First-principles data

Task: estimate the r2SCAN with spin–orbit coupling result for electron carriers in CFN₂Y (space group P2₁/m, no. 11).
Answer: peak τ-scaled power factor σS²/τ at 300 K 6.0 ×10¹⁰ W/(m K² s), peak τ-scaled power factor σS²/τ at 600 K 15 ×10¹⁰ W/(m K² s) and peak τ-scaled power factor σS²/τ at 900 K 25 ×10¹⁰ W/(m K² s)

Q: What does WC give for Cu₂GeSTe₃Zn (space group Amm2, no. 38) (at 1.5 GPa)?
A: The density of states within about 0.4 eV of the Fermi energy is 0.349 states/eV per atom.

Q: What does r2SCAN+U give for F₂Mn₃O₄ (space group C2/m, no. 12)?
A: The volume magnetization μ_0M is 0.88 T.

Task: estimate the r2SCAN+rVV10 result for Ca(111) on Ga-terminated Ti₂GaC(0001).
Answer: W_sep 2.11 J/m^2, adhesion energy W_ad (capped at twice the metal's surface energy) 1.12 J/m^2, contact angle (CA) 0 deg and interlayer distance at the interface 2.13 Å

Q: What does SevenNet-l3i5 (machine-learned potential) give for CrPt₄V (space group Pmmm, no. 47)?
A: The lowest optical-branch frequency at the BZ center (negative for an imaginary mode) is 52.58 cm^-1.

Task: estimate the r2SCAN meta-GGA result for Ca₂O₆PtRh (space group C2/m, no. 12) (at 300 K).
Answer: phonon thermal conductivity along the a axis 11 W m⁻¹ K⁻¹, κ_lat (b axis) 34 W m⁻¹ K⁻¹ and lattice thermal conductivity along the c axis 15 W m⁻¹ K⁻¹

Q: What does r2SCAN meta-GGA give for InTaO4 (space group I41md)?
A: The K/G is 2.56, the speed of sound (longitudinal) is 6.31 km/s, the shear wave velocity is 3.20 km/s, the average sound velocity is 3.58 km/s, the Debye temperature θ_D is 462 K and the minimum phonon thermal conductivity is 1.3 W m⁻¹ K⁻¹.

Task: estimate the r2SCAN meta-GGA result for AlAuS₂ (space group P6₃/mmc, no. 194) (remark: without LO-TO splitting).
Answer: highest phonon wavenumber at q = 0 (without LO–TO splitting) 505 cm^-1